BaGdAgTe2Se in Cmcm by r2SCAN+rVV10 → conduction-band effective mass 0.58 m_0
CoCrO4 (cobalt(II) chromate) in Cmcm by PBEsol+DMFT at 600 K → DMFT fractional weight of one magnetic ion species in the states at the poorer gap edge 7 %, site-averaged persistent magnetic moment μ_Co in DMFT 2.79 μB
C4H15B11Br6Sn in P-1 by rVV10 → bulk elastic modulus 13 GPa
Ti3Pt5/diamond (100) interface by r2SCAN with HSE06 band edges (remark: this method failed its lab check) → Ec − EF at the interface 3.83 eV, EF − Ev at the interface 1.47 eV
Hf5CN4 in R-3m by DFT (r2SCAN) → resistivity–mean free path product along the worst axis 10.3 ×10⁻¹⁶ Ω m²
Th2Al in I4/mcm by DFT (r2SCAN) → wavelength at the reflectance minimum 600 nm, reflectance at the local minimum of the reflection spectrum 72 %
Ni5Ge2 in P63cm by DFT (r2SCAN) → bulk elastic modulus 197 GPa
InBi (indium bismuthide) in P63/m by r2SCAN+rVV10 → centroid of the occupied Bi 6p PDOS (EF = 0) -2.60 eV
NbCo5 in F-43m by DFT (r2SCAN) → imaginary dielectric function ε2 (interband only) at 0.5 eV 133, imaginary dielectric function ε2 (interband only) at 0.75 eV 94, imaginary dielectric function ε2 (interband only) at 1 eV 61, imaginary dielectric function ε2 (interband only) at 1.25 eV 39, imaginary dielectric function ε2 (interband only) at 1.5 eV 31, imaginary dielectric function ε2 (interband only) at 2 eV 22
ScHfFeCo in P4mm by DFT (r2SCAN) → mass per unit volume 9.14 g/cm³
Rb3Cd2ZnF9 in P-3m1 by DFT (r2SCAN) → VB1–VB2 splitting 0.00 eV
GeP2Se6 in R3 by r2SCAN and r2SCAN+rVV10 (remark: signs depend on the cell's orientation) → Pockels tensor component r33 4.08 pm/V, Pockels tensor component r11 -0.55 pm/V, Pockels tensor component r22 -0.53 pm/V, Pockels tensor component r13 -0.04 pm/V, Pockels tensor component r51 -0.02 pm/V, Pockels tensor component r41 -0.01 pm/V
CeBr3 (cerium(III) bromide) in P63/m by r2SCAN+U → depth of the other spin channel's band edge below the valence band maximum 0.59 eV, E_CBM(opposite spin) − E_CBM 0.89 eV
ScRe2/Ge (111) interface by r2SCAN with HSE06 band edges (remark: this method failed its lab check) → Ec − EF at the interface 0.50 eV, EF − Ev at the interface 0.15 eV
magnetoplumbite-type CA6 by r2SCAN+rVV10 → shear modulus G 121 GPa, Young's modulus 307 GPa
Sc12HfIn3 in P4/mmm by DFT (r2SCAN) → average Bader volume per Sc atom 17.0 Å^3, average Bader volume per Hf atom 45.4 Å^3, average Bader volume per In atom 40.5 Å^3
Cs4Cu3F10 in C2 by DFT (r2SCAN) → rms atomic displacement of cesium per Cartesian direction at 0 K 0.047 Å, rms atomic displacement of copper per Cartesian direction at 0 K 0.046 Å, rms atomic displacement of fluorine per Cartesian direction at 0 K 0.071 Å
BaSnO3 (110)/Sr2Nb2O7 (010) interface by r2SCAN+rVV10 → work of interfacial separation 1.13 J/m2, shortest interatomic distance across the interface 2.40 Å, interfacial dipole energy 0.0836 eV
Mo2CSi in P63/mmc by hybrid DFT (HSE06) → V/N 12.6 A^3/atom
CaGaO(BO3) in Ccc2 by DFT (r2SCAN) → mass per unit volume 3.26 g/cm³, E_hull (compound itself excluded from the hull) 10 meV atom⁻¹, E_coh 5.92 eV per atom
WNi9Ge2 in P4/mmm by DFT (r2SCAN) → DOS at the Fermi level 0.80 per eV per atom
VAgZn2 in P4/mmm by DFT (r2SCAN) → resistivity–mean free path product along the worst axis 44.7 ×10⁻¹⁶ Ω m²
ZnAl2GeN4 in I-42m, sulfur atom occupying a nitrogen lattice site, 1 out of 20 by hybrid DFT (HSE06) → calculated width of the largest electronic gap close to EF 3.451 eV, calculated HOMO-LUMO gap 0.000 eV
cubic GaN (110)/SiGe (110) interface by r2SCAN+rVV10 → work of interfacial separation 2.36 J/m2, shortest interatomic distance across the interface 1.78 Å, interfacial dipole energy -0.71 eV